{"compound": "orthorhombic In5Y3", "space_group": "Cmcm", "method": "DFT (PBE)", "volume of the unit cell (32 atoms) [Å³]": 836.5, "volume per atom [Å³]": 26.14}
{"compound": "trigonal HgLi2K3F8", "space_group": "P-3m1", "method": "DFT (r2SCAN)", "volume of the unit cell [Å³]": 220.9, "number of formula units Z": 1}
{"compound": "trigonal MoSnS2Te2", "space_group": "P3m1", "method": "rev-vdW-DF2", "volume of the unit cell [Å³]": 140.5, "number of atoms in the cell": 6, "volume per atom [Å³]": 23.41}
{"compound": "trigonal Fe2SrO2S2", "space_group": "P-3m1", "method": "DFT (r2SCAN)", "volume of the unit cell (Z = 1) [Å³]": 133.6, "volume per atom [Å³]": 19.08}
{"compound": "monoclinic GeIrS4", "space_group": "C2/m", "method": "r²SCAN+rVV10", "volume of the unit cell (Z = 2) [Å³]": 227.2, "volume per atom [Å³]": 18.93}
{"compound": "Rb3MnS3", "space_group": "P21/c", "method": "r²SCAN+rVV10", "volume of the unit cell (Z = 4) [Å³]": 836.6}
{"compound": "trigonal Sn2Co6Mn3As", "space_group": "P-3m1", "method": "DFT (r2SCAN)", "volume of the unit cell [Å³]": 152.2, "number of formula units Z": 1}
{"compound": "LiNi2O4", "space_group": "Imma", "method": "r²SCAN+U", "volume of the unit cell (Z = 4) [Å³]": 258.7}
{"compound": "CsCl-type GeTe", "method": "OFR2", "volume of the unit cell (2 atoms) [Å³]": 47.40}
{"compound": "rhombohedral ordered HgSe0.25Te0.75", "space_group": "R3m", "method": "AM05", "volume of the unit cell (hexagonal axes) [Å³]": 806.0, "number of atoms in the cell": 24}
{"compound": "trigonal CaHfP2O8", "space_group": "P-3m1", "method": "DFT (r2SCAN)", "volume of the unit cell [Å³]": 157.0, "number of formula units Z": 1}
{"compound": "rhombohedral Zn2Cd3Se2Te3", "space_group": "R3m", "method": "PET-OMAD-S (machine-learned potential)", "volume of the unit cell (hexagonal axes) [Å³]": 879.3, "number of atoms in the cell": 30}
{"compound": "trigonal PbMg4SiO8", "space_group": "P3m1", "method": "MACE-MPA-0+D3(BJ) (machine-learned potential)", "volume of the unit cell [Å³]": 164.2, "number of atoms in the cell": 14}
{"compound": "cubic CuWTi2", "space_group": "Fm-3m", "method": "EAM (force field)", "volume of the unit cell (16 atoms) [Å³]": 256.4}
{"compound": "cubic Al2Ba", "space_group": "Fd-3m", "method": "PW91", "volume of the unit cell [Å³]": 621.4, "number of atoms in the cell": 24}
{"compound": "trigonal SnCuSb", "space_group": "P3m1", "method": "optB88-vdW", "volume of the unit cell [Å³]": 71.47, "number of formula units Z": 1}
{"compound": "Cs4PtSn9", "space_group": "I4mm", "method": "r²SCAN+rVV10", "volume of the unit cell (28 atoms) [Å³]": 1216}
{"compound": "orthorhombic UNaO2Br2", "space_group": "Amm2", "method": "r²SCAN+U", "volume of the unit cell [Å³]": 307.6, "number of formula units Z": 2, "volume per atom [Å³]": 25.63}
{"compound": "marcasite-type OsAs2", "method": "rev-vdW-DF2", "volume of the unit cell [Å³]": 103.3, "number of atoms in the cell": 6, "volume per atom [Å³]": 17.21}
{"compound": "tetragonal Ru3MnHf4", "space_group": "P4/mmm", "method": "DFT (r2SCAN)", "volume of the unit cell [Å³]": 132.3, "number of atoms in the cell": 8}
{"compound": "LaPtSn", "space_group": "P-62m", "method": "DFT (r2SCAN)", "volume of the unit cell (Z = 3) [Å³]": 215.2, "volume per atom [Å³]": 23.91}
{"compound": "tetragonal NbAgRb2S4", "space_group": "I-4", "method": "DFT (r2SCAN)", "volume of the unit cell (16 atoms) [Å³]": 479.8, "volume per atom [Å³]": 29.99}
{"compound": "trigonal ordered CuTe0.5Se0.5", "space_group": "P3m1", "method": "MACE-MPA-0 (machine-learned potential)", "volume of the unit cell (12 atoms) [Å³]": 267.9}
{"compound": "Ba4NiZn", "space_group": "P4/mmm", "method": "hybrid DFT (HSE06)", "volume of the unit cell [Å³]": 248.9, "number of atoms in the cell": 6}